Calculations on the point defect V_Y in bixbyite Y₂O₃ with HSE06 (remark: the host may rearrange around v_Y(+2); the host may rearrange around v_Y(+1); a lower state of v_Y(+2) may be missing) yield a (2+/+) level relative to the valence band maximum of 0.68 eV and a (2+/+) level's depth below the conduction band minimum of 4.98 eV.

With rVV10, we obtain for ZrGeS₃Te (No. 156) a lowest zone-centre optic mode frequency (negative when imaginary) of 24.81 cm^-1.